DFT results

wurtzite ZnO, lithium-on-zinc substitution complexed with an indium-on-zinc substitution by HSE06 hybrid DFT (remark: shallow levels aren't counted) -> charge state with the lowest formation energy at every EF in the gap 0 e
wurtzite GaN, lithium at an interstitial site complexed with a beryllium-on-gallium substitution by HSE06 hybrid DFT (remark: shallow levels aren't counted) -> charge state with the lowest formation energy at every EF in the gap 0 e